DFT results

## Re2SCl12 (space group P2_1/m, no. 11)
HSE06 hybrid DFT results
calculated bandgap: 2.59 eV